Calculated properties

| crystal | space group | theory | remark | magnetic moment [μB per formula unit] |
|---|---|---|---|---|
| orthorhombic Al₃Os₂Mn | Cmmm | GGA-PBEsol | - | 0.00 |
| monoclinic Sc₅AsTe₅ | C2/m | r²SCAN | - | 0.00 |
| monoclinic Nb₂B₂O₁₁C₂ | Cm | r2SCAN+rVV10 | - | 0.00 |
| rhombohedral Mn₆Nb₂Ti₄Ge | R3̄m | r²SCAN | - | 2.31 |
| monoclinic Ni₃VP₃ | P2₁/m | r2SCAN+rVV10 | - | 0.19 |
| tetragonal NiNa₂RbO₂ | I4/mmm | r²SCAN | other calculations of this phase find no net moment | 1.00 |
| orthorhombic PbKPS₄ | Pnma | r2SCAN+rVV10 | - | 0.00 |
| SrIn2S4 | Fddd | r2SCANh | - | 0.00 |